Computed values

ordered Mg0.25Zn0.75Se0.5Te0.5 (P3m1)
functional: DFT-r2SCAN
lowest optical phonon frequency at Γ (imaginary shown as negative): 35.30 cm^-1
isotropic average of the lattice thermal conductivity tensor at room temperature: 7.777 W m-1 K-1
lattice contribution to the thermal conductivity normal to the c axis at room temperature: 8.365 W m-1 K-1
κ_l,avg (300 K, no isotope scattering): 8.143 W m-1 K-1

Ca3In2Si3O12 (Ia-3d)
functional: DFT-r2SCAN
electron–LO-phonon coupling constant α_e: 1.98
e⁻ polaron binding energy: 139 meV
polaron mass for electrons: 0.64 mₑ
mean polar LO phonon energy: 68 meV

BiCu3S4 (Pmn21), at a temperature of 300 K
functional: DFT-r2SCAN
third-order anharmonic force in classically sampled thermal configurations as a percent of the harmonic force: 26
four-phonon share of heat-carrying phonon scattering in per cent: 14
wave-like tunneling share of κ_L in percent: 16

Fe3Ni20B6 (Fm-3m)
functional: DFT-r2SCAN
Fe-3d N(E_F) per eV per Fe atom: 0.48
Ni-3d N(E_F) per eV per Ni atom: 0.54
B-2p N(E_F) per eV per B atom: 0.22

Fe4Ni3Pt2 (Imm2)
functional: DFT-r2SCAN
density of states N(E) averaged over approximately E_F ± 0.2 eV: 0.722 states/eV per atom
spin polarisation in the vicinity of the Fermi level: -61.52 %
maximum atom-resolved spin moment: 3.181 μB

Ni3(PO4)(P2O7) (P21/c)
functional: r²SCAN+U
separation of the two highest valence bands in the VBM spin channel: 0.00 eV

Ba3YScS6 (R-3c)
functional: DFT-HSE06
calculated min. direct gap: 3.09 eV
calculated SOC-corrected band gap: 3.00 eV

Sc5Mg2Rh2Cu (P4/mbm)
functional: DFT-r2SCAN
density of states at the Fermi level: 0.78 per eV per atom

Ba4Zn3Bi8 (P-4m2)
functional: r²SCAN+rVV10
product of resistivity and electron mean free path along the least favourable axis: 421 ×10⁻¹⁶ Ω m²

GaSnTaO6 (P-1)
functional: r²SCAN+rVV10
ΔE_f: -2.47 eV atom⁻¹

TaAs2(100) (C2/m)/La2O2S(0001) (P-3m1) stack
functional: r²SCAN+rVV10 with HSE06 band edges
remark: this method failed a lab check: a barrier's change between two metals on one substrate
Schottky barrier Φ_n: 1.48 eV
Schottky barrier Φ_p: 2.60 eV

NiZn2Si2 (C2/m)
functional: DFT-r2SCAN
ε″ (interband, 0.5 eV): 39
ε″ (interband, 0.75 eV): 24
ε″ (interband, 1 eV): 22
ε″ (interband, 1.25 eV): 24
ε″ (interband, 1.5 eV): 25
ε″ (interband, 2 eV): 31

Al5NAs2Bi2 (R3m)
functional: N12
atomic volume: 22.8 A^3/atom

LiSmTeSe (R-3m), 2 + 2 superlattice
functional: PET-OMat-S (machine-learned potential)
VRH shear modulus G: 19.02 GPa
Hill-averaged Young's modulus: 48.41 GPa
C11: 72.37 GPa
C12: 23.64 GPa
C13: 19.96 GPa
C33: 51.86 GPa

GdCCl (C2/m)
functional: DFT-HSE06
calculated band gap: 0.00 eV

SrSi2O5 (Cmce), Sr 3d core level, reference: strontium, in space group 225
functional: DFT-r2SCAN
electron binding energy with the valence band edge E_v taken as zero: 131.91 eV
BE shift: -2.29 eV
core-level shift excluding final-state screening: -4.27 eV
screening correction to the initial-state core-level shift: 1.99 eV

Sr2InO4 (I4/mmm)
functional: WC
ΔE_f: -2.27 eV atom⁻¹

Ag4Zn2Al3 (C2/m)
functional: DFT-r2SCAN
atomic volume: 16.2 A^3/atom

ordered Mg0.25Cd0.25Zn0.5Se (I-42m), Vac_Cd defect
functional: DFT-HSE06
remark: further charges may be stable
transition level ε(2+/0) measured from the VBM: 0.52 eV
transition level ε(2+/0) measured down from the CBM: 1.91 eV
transition level ε(0/2-) measured from the VBM: 0.99 eV
transition level ε(0/2-) measured down from the CBM: 1.44 eV

TiP2Se6 (R3)
functional: r²SCAN+rVV10
energy separation ΔE to the next valence band: 0.30 eV

Si2TeSe3 (C2), (10-1) surface
functional: r²SCAN+rVV10
surface energy γ: 0.63 J/m^2

SrCu2Al (P63/mmc)
functional: DFT-r2SCAN
volume-normalised absorption cross-section of a small spherical particle in water over 400–700 nm: 43 μm²/μm³
volume-normalised absorption cross-section of a small spherical particle in water over 700–1350 nm: 4.9 μm²/μm³

NiCr3(SO4)6 (R3)
functional: r²SCAN+U
rigidity modulus: 41.1 GPa
E: 101 GPa
Poisson's ratio σ: 0.23
crystal density: 3.12 g cm⁻³
bulk modulus (K): 61.0 GPa
A^U: 0.38

La3Ag3Ga8 (Immm)
functional: DFT-r2SCAN
elastic constant C11: 141 GPa
elastic constant C12: 66.2 GPa
elastic constant C13: 50.0 GPa
elastic constant C22: 115 GPa
elastic constant C23: 47.4 GPa
elastic constant C33: 119 GPa